DFT results

Q: What does r2SCAN give for Th2CN (R-3m)?
A: The cell volume (hexagonal axes) is 220.9 Å³ and the number of formula units Z is 3.